{"compound": "ZnBeTe2", "space_group": "Cm", "method": "r2SCAN+rVV10", "nearest neighbours (Be–Te) [Å]": 2.43, "nearest neighbours (Zn–Te) [Å]": 2.59}
{"compound": "Cu4Ge2Ti3", "space_group": "P-62m, hexagonal", "method": "DFT (r2SCAN)", "nearest neighbours (Cu–Ge) [Å]": 2.39, "nearest neighbours (Cu–Cu) [Å]": 2.42, "nearest neighbours (Ti–Cu) [Å]": 2.55}
{"compound": "Br6MnPbSr", "space_group": "P-31c, trigonal", "method": "r2SCAN+U+rVV10", "nearest neighbours (Mn–Br) [Å]": 2.70, "nearest neighbours (Sr–Br) [Å]": 3.02, "nearest neighbours (Pb–Br) [Å]": 3.03}
{"compound": "AlAu5Pd6", "space_group": "Cmmm, orthorhombic", "method": "DFT (r2SCAN)", "nearest neighbours (Pd–Al) [Å]": 2.64, "nearest neighbours (Pd–Au) [Å]": 2.71}